First-principles data

## wurtzite CSi, initial structure: wurtzite
MACE-MPA-0 (machine-learned potential) results
energy difference ΔE with respect to the P63mc phase: 7.26 meV/atom